First-principles data

| crystal | symmetry | system | method | result |
|---|---|---|---|---|
| zinc-blende InP | F-43m | O on P's site next to Zn on In's site | r2SCAN | lowest total energy found for defects 4.9 Å apart minus that of the nearest pair in the 0 charge state 0.39 eV |
| 2H-WSe2 | - | Ta–Cl defect pair (Ta_{W}–Cl_{Se}) | r2SCAN | lowest total energy found for defects 4.14 Å apart minus that of the nearest pair in the 0 charge state 0.28 eV; lowest total energy found for defects 4.81 Å apart minus that of the nearest pair in the 0 charge state 0.50 eV; lowest total energy found for defects 5.28 Å apart minus that of the nearest pair in the 0 charge state 0.29 eV |
| zinc-blende AlAs | F-43m | C on As's site next to Te on As's site | r2SCAN | lowest total energy found for defects 5.68 Å apart minus that of the nearest pair in the 0 charge state 0.11 eV |
| CuAu-I ordered InGaAs2 | P-4m2 | Be on Ga's site next to Zn on Ga's site, an ordered alloy | r2SCAN | lowest total energy found for defects 5.87 Å apart minus that of the nearest pair in the -2 charge state -0.07 eV; lowest total energy found for defects 5.92 Å apart minus that of the nearest pair in the -2 charge state -0.08 eV |